Calculated properties

r2SCAN+rVV10 gives orthorhombic ordered Mg0.5Hg0.5Se in Pna21, orthorhombic a convex hull distance ΔE_hull of 37 meV per atom, an E_coh per atom of 2.82 eV atom⁻¹, a mass per unit volume of 5.79 g/cc and a ΔEf with SOC of -0.831 eV atom⁻¹. r2SCAN predicts that TbCuB5O10 in Ibam (at 600 K) has a median speed of the phonons responsible for heat conduction along the hardest heat-flow direction of 2.3 km s⁻¹ and a median lifetime of heat-carrying phonons along the direction of lowest thermal conductivity of 2.6 ps. MACE-MPA-0 (machine-learned potential) predicts that monoclinic ordered Ba0.25Sr0.75CuO2 in Cm, monoclinic has a mean atomic volume of 15 Å³ per atom. r2SCAN predicts that trigonal Hf2Ni3AgAl2 in P3m1, trigonal has a real part of the dielectric function at 633 nm of 8.3 and an imaginary part of the relative permittivity at 633 nm of 13. r2SCAN predicts that orthorhombic Au7Zn2Al2 in Imm2, orthorhombic has a plasma frequency ωp of 6.67 eV, a vF,rms of 10.9 ×10⁵ m/s, a λ × ρ0 of 12.6 ×10⁻¹⁶ Ω m², a smallest intraband plasma frequency of 5.72 eV, a maximum plasma energy ħω_p of 7.51 eV and a ρ0λ along the best axis of 10.6 ×10⁻¹⁶ Ω m². HSE06+D3(BJ) gives monoclinic C2H4N4 in P21/c, monoclinic (P = 1 GPa) a me* of 1.11 m_e. r2SCAN+rVV10 gives TaN-terminated tantalum nitride (0001) (ε-TaN type) covered by iridium (111) a separation between the metal and substrate slabs of 2.11 Å. r2SCAN predicts that hexagonal Mg2PtAl3 in P63/mmc, hexagonal has a bare Drude plasma energy of 5.23 eV, a lowest unscreened intraband plasma energy over electric-field directions of 4.90 eV, a position of the lowest plasmon resonance of 16.52 eV, a solar absorptance of an opaque sample of 37 %, a daylight transmission at 10 nm thickness of 15 % and a hyperbolic bandwidth of 0.00 eV. LDA gives W substituting for Ti (13-fold site) in Ti6FeIn2 in P-62m (1 in 18) an electronic DOS in a window of about ±0.4 eV centered on the Fermi energy of 1.223 states/eV per atom. r2SCAN+rVV10 predicts that tetragonal BaLaNbO5 in P4/nmm, tetragonal has a total magnetic moment per atom of 0.0 Bohr magnetons per atom. r2SCAN+U gives monoclinic K2TlUCl6 in C2/m, monoclinic a distance between the nearest uranium and chlorine atoms of 2.77 Å, a distance between the nearest potassium and chlorine atoms of 3.13 Å and a distance between the nearest thallium and chlorine atoms of 3.13 Å. PBEsol predicts that rhombohedral Pt3Cu2 in R-3m, rhombohedral has a C33 of 355.6 GPa, a C44 of 56.76 GPa, a Hill-averaged Poisson ratio of 0.342, a longitudinal sound velocity vl (polycrystalline) of 4.542 km s⁻¹, a transverse elastic wave velocity in the polycrystal of 2.226 km s⁻¹ and a Debye temperature from elastic constants of 310.8 K. r2SCAN + SOC gives orthorhombic Sc2Pt3Si2 in Pbam, orthorhombic (remark: The undoped crystal's own electrons and holes change the coefficient by 10 μV/K or more up to 10²¹ per cm³ at 300 K, up to 10²¹ at 600 K and up to 10²¹ at 900 K, and the second set's often at heavier doping and lower temperature too. Those values hang on the overlap, and on giving electrons and holes the same relaxation time. HSE06 gives these bands no gap) a number density of carriers of each sign without doping at room temperature of 8.6e+20 cm⁻³, a number density of carriers of each sign without doping at 600 K of 9.3e+20 cm⁻³ and a number density of carriers of each sign without doping at 900 K of 1e+21 cm⁻³. r2SCAN predicts that tetragonal HfMoAg in P4/nmm, tetragonal has an interband imaginary permittivity ε″ at 0.5 eV of 21, an interband imaginary permittivity ε″ at 0.75 eV of 19, an interband imaginary permittivity ε″ at 1 eV of 25, an interband imaginary permittivity ε″ at 1.25 eV of 26, an interband imaginary permittivity ε″ at 1.5 eV of 22 and an interband imaginary permittivity ε″ at 2 eV of 27. r2SCAN+rVV10 with HSE06 band edges predicts that the P-4m2 HgCdTe2 (001) [zincblende (100)]/F-43m cadmium telluride (100) heterointerface has a VBO (HgCdTe2 − CdTe) of 0.205 eV and a CBO (HgCdTe2 − CdTe) of -0.654 eV. r2SCAN gives hexagonal KCaBO3 in P63/mmc, hexagonal an E_form of -2.8 eV atom⁻¹.